Computed values

Q: What does r2SCAN+rVV10 give for Y5SbTe5 (C2/m)?
A: The electronic DOS at the Fermi energy is 0.32 per eV per atom.

Task: estimate the r2SCAN result for Ga1 La8 Zn2 (C2/m, monoclinic).
Answer: electronic DOS at the Fermi energy 0.93 per eV per atom

Task: estimate the r2SCAN result for Ir6 Ni1 W5 (Immm, orthorhombic).
Answer: electronic DOS at the Fermi energy 0.53 per eV per atom

Task: estimate the r2SCAN result for Pd7Ga3 (C2/m).
Answer: electronic DOS at the Fermi energy 0.28 per eV per atom

Q: What does r2SCAN give for C2 Nb1 V2 (R-3m, rhombohedral)?
A: The electronic DOS at the Fermi energy is 0.49 per eV per atom.

Q: What does r2SCAN give for Ga6 In1 Zn2 (P4/mmm, tetragonal)?
A: The electronic DOS at the Fermi energy is 0.37 per eV per atom.

Q: What does r2SCAN give for CaMg2PtAl3Ge2 (Amm2)?
A: The electronic DOS at the Fermi energy is 0.24 per eV per atom.

Task: estimate the r2SCAN result for La2Ni2Ag3 (C2/m).
Answer: electronic DOS at the Fermi energy 0.46 per eV per atom

Q: What does r2SCAN give for Au5 Ca1 Pd6 (Immm, orthorhombic)?
A: The electronic DOS at the Fermi energy is 0.31 per eV per atom.

Q: What does r2SCAN give for La4Pt6O19 (I23)?
A: The electronic DOS at the Fermi energy is 0.33 per eV per atom.

Task: estimate the r2SCAN result for SrAu3Zn2 (Cmcm).
Answer: electronic DOS at the Fermi energy 0.30 per eV per atom

Q: What does r2SCAN give for Mg4 N8 Nb1 Ta3 (R-3m, rhombohedral)?
A: The electronic DOS at the Fermi energy is 0.28 per eV per atom.

Task: estimate the r2SCAN result for Al1 Cr1 Ni1 Ru1 (F-43m, cubic).
Answer: electronic DOS at the Fermi energy 0.46 per eV per atom

Q: What does r2SCAN give for Ca2Ni2In (C2/c)?
A: The electronic DOS at the Fermi energy is 0.53 per eV per atom.

Q: What does r2SCAN+rVV10 give for Hf1 In1 Te2 (R3m, rhombohedral)?
A: The electronic DOS at the Fermi energy is 0.45 per eV per atom.

Q: What does r2SCAN give for Co1 In2 Mg1 (Imm2, orthorhombic)?
A: The electronic DOS at the Fermi energy is 0.46 per eV per atom.

Q: What does r2SCAN give for Co1 La1 Ni2 (R-3m, rhombohedral)?
A: The electronic DOS at the Fermi energy is 0.63 per eV per atom.

Task: estimate the r2SCAN+rVV10 result for CuRhTe4 (P2/m).
Answer: electronic DOS at the Fermi energy 0.33 per eV per atom

Q: What does r2SCAN give for hcp rhenium?
A: The electronic DOS at the Fermi energy is 0.71 per eV per atom.

Q: What does r2SCAN give for As2 Ba1 Cr2 (I4/mmm, tetragonal)?
A: The electronic DOS at the Fermi energy is 0.56 per eV per atom.

Task: estimate the r2SCAN result for B1 Ge1 La2 Pt6 (I4mm, tetragonal).
Answer: electronic DOS at the Fermi energy 0.42 per eV per atom

Q: What does r2SCAN give for Ir2CuZn (C2/m)?
A: The electronic DOS at the Fermi energy is 0.86 per eV per atom.

Task: estimate the r2SCAN+U result for Ba3 Ni1 O9 Sn2 (P-3m1, trigonal).
Answer: electronic DOS at the Fermi energy 0.34 per eV per atom

Q: What does r2SCAN give for Ru3 Y2 Zn1 (R-3m, rhombohedral)?
A: The electronic DOS at the Fermi energy is 0.57 per eV per atom.